[GGA-PBEsol] cubic HfFePtAl (space group No. 216): unit cell volume (16 atoms) = 237.6 Å³
[r2SCAN+rVV10] CdZn4Te5 (space group R3m): unit cell volume (hexagonal axes, 30 atoms) = 883.8 Å³
[r²SCAN] tetragonal Lu4Bi2Mg5Ge5O24 (space group No. 122): unit cell volume (160 atoms) = 1888 Å³
[GGA-PBEsol] hexagonal Na2O2 (space group No. 189): unit cell volume (Z = 3) = 147.2 Å³
[r²SCAN] orthorhombic Co5Ge (space group No. 38): unit cell volume = 133.7 Å³, number of formula units Z = 2, volume per atom = 11.14 Å³
[GGA-PBEsol] wurtzite CdSe: unit cell volume (4 atoms) = 112.1 Å³
[GGA-PBEsol] Pb4Sn3Ge (space group P-43m): unit cell volume = 288.7 Å³, number of formula units Z = 1
[GGA-PBEsol] TaTe2Se2 (space group Pma2): unit cell volume (10 atoms) = 253.9 Å³
[r2SCAN+rVV10] GeO (space group P4/nmm): unit cell volume = 56.06 Å³, number of formula units Z = 2
[rev-vdW-DF2] tetragonal SrTiO3 (space group No. 99): unit cell volume = 60.63 Å³, number of formula units Z = 1
[r²SCAN] rhombohedral SrLa2Zn9 (space group No. 166): unit cell volume (hexagonal axes, Z = 3) = 708.1 Å³
[WC] trigonal Mg3CdZn2Se6 (space group No. 156): unit cell volume = 308.8 Å³, number of atoms in the cell = 12
[r²SCAN] rhombohedral PbZrO3 (space group No. 161): unit cell volume (hexagonal axes, 30 atoms) = 437.4 Å³
[r²SCAN] triclinic Ba3Si2B6O16 (space group No. 2): unit cell volume (27 atoms) = 310.2 Å³
[GGA-PBEsol] cubic spinel Zn2GeO4 (space group No. 227): unit cell volume (Z = 8) = 579.0 Å³
[optB86b-vdW] GeBi2Se4 (space group R-3m): unit cell volume (hexagonal axes, Z = 3) = 568.0 Å³
[SevenNet-0 (machine-learned potential)] hexagonal TaPbSe2 (space group No. 187): unit cell volume (Z = 1) = 99.78 Å³
[r2SCAN+SOC] tetragonal Mo2Rh (space group No. 139): unit cell volume = 89.80 Å³, number of atoms in the cell = 6
[r2SCAN+rVV10] monoclinic As2O3 (space group No. 5): unit cell volume = 178.8 Å³, number of atoms in the cell = 10
[r2SCAN+SOC] LuTiGe (space group P4/nmm): unit cell volume (Z = 2) = 118.6 Å³
[r²SCAN] triclinic La2Au2S5O (space group No. 1): unit cell volume = 228.2 Å³, number of formula units Z = 1
[DFT-LDA] tetragonal Pb2CGe (space group No. 115): unit cell volume = 97.98 Å³, number of formula units Z = 1, volume per atom = 24.50 Å³
[revPBE+D3] FeOCl (space group Pmmn) (remark: D3 may have made this false): unit cell volume = 97.92 Å³, number of atoms in the cell = 6
[r²SCAN] orthorhombic CaAgSb (space group No. 62): unit cell volume = 299.4 Å³, number of formula units Z = 4
[HSE] triclinic Hf2TaO5N (space group No. 2): unit cell volume = 404.6 Å³, number of atoms in the cell = 36, volume per atom = 11.24 Å³
[r²SCAN] Ba3Ni4P4H2 (space group I4/mmm): unit cell volume (Z = 2) = 490.1 Å³, volume per atom = 18.85 Å³
[r²SCAN] monoclinic Nb29Se6S4 (space group No. 12): unit cell volume (78 atoms) = 1471 Å³
[HSE] rutile SnO2 (space group No. 136): unit cell volume = 72.12 Å³, number of formula units Z = 2, volume per atom = 12.02 Å³
[r²SCAN] orthorhombic Ba2CuAgGe6 (space group No. 38): unit cell volume (Z = 2) = 442.4 Å³
[r2SCANh] cubic NaAu (space group No. 225): unit cell volume = 208.6 Å³, number of atoms in the cell = 8, volume per atom = 26.07 Å³
[PBE+D3(BJ)] monoclinic Sn4SSe7 (space group No. 6): unit cell volume = 302.2 Å³, number of formula units Z = 1
[r²SCAN] Mn3Si (space group Pm-3n): unit cell volume (8 atoms) = 101.9 Å³